Calculated properties

* anatase-type stannic oxide: PET-OMat-S (machine-learned potential) unit-cell volume (Z = 4) 170.4 Å³, volume per atom 14.20 Å³